When marcasite FeTe2 (Pnnm) is calculated with r²SCAN, the stiffness matrix element C11 is 191 GPa, the stiffness matrix element C12 is 38.7 GPa, the stiffness matrix element C13 is 59.4 GPa, the stiffness matrix element C22 is 234 GPa, the stiffness matrix element C23 is 27.2 GPa and the stiffness matrix element C33 is 200 GPa.

We ran r2SCAN+U on Ca2FePtO6 (C2/m) and found that its stiffness matrix element C46 is -13.7 GPa.

We ran r²SCAN on RhSnF6 (P-1) and found that its stiffness matrix element C45 is -1.5 GPa, its stiffness matrix element C46 is 7.7 GPa and its stiffness matrix element C56 is 19.4 GPa.

We ran r2SCAN+rVV10 on Cu(C3H4O3N)2·2H2O (P-1) and found that its stiffness matrix element C11 is 40.0 GPa, its stiffness matrix element C12 is 20.0 GPa, its stiffness matrix element C13 is 15.5 GPa, its stiffness matrix element C22 is 27.0 GPa, its stiffness matrix element C23 is 15.9 GPa and its stiffness matrix element C33 is 33.5 GPa.

We ran r²SCAN on Cr2ZrS4 (C2/m) and found that its stiffness matrix element C44 is 33.8 GPa, its stiffness matrix element C55 is 52.5 GPa, its stiffness matrix element C66 is 55.4 GPa, its stiffness matrix element C15 is 0.3 GPa, its stiffness matrix element C25 is 1.7 GPa and its stiffness matrix element C35 is 16.0 GPa.

We ran r2SCAN+rVV10 on C13H17BrO3 (P21) (remark: elastically unstable) and found that its stiffness matrix element C46 is 2.5 GPa.

When sulvanite Cu3NbTe4 (P-43m) is calculated with r2SCAN+rVV10, the stiffness matrix element C11 is 71.6 GPa, the stiffness matrix element C12 is 21.3 GPa and the stiffness matrix element C44 is 25.1 GPa.

We ran r²SCAN on HfPN3 (C2/c) and found that its stiffness matrix element C44 is 158 GPa, its stiffness matrix element C55 is 99.2 GPa, its stiffness matrix element C66 is 125 GPa, its stiffness matrix element C15 is 36.8 GPa, its stiffness matrix element C25 is -16.5 GPa and its stiffness matrix element C35 is 76.5 GPa.